crystal & symmetry & theory & remark & result \\
\hline
cristobalite-type BAsO4 & I-4 & a calculation of effective masses (r²SCAN on HSE06's structure, without spin-orbit coupling) & - & ⟨m$_{h}$*⟩ 3.16 m_0; DOS effective mass of electrons m$_{de}$ 0.66 m_0; m*$_{e}$ along the lightest axis 0.62 m_0; electron effective mass in the heaviest direction 0.70 m_0; splitting between the lowest and next conduction bands at the conduction band minimum 3.06 eV; density of states effective mass of holes m$_{dh}$ 9.31 m_0 \\
BiO(IO$_{3}$) & Pca2$_{1}$ & r2SCAN & without LO-TO splitting & ω$_{max}$(Γ) 784 cm⁻¹ \\
Cu3Zn2V2O10 & P-3m1 & r2SCAN & - & computed minimum direct energy gap 1.13 eV \\
L10 NiCu & P4/mmm & r2SCAN & - & E$_{form}$ 0.08 eV per atom \\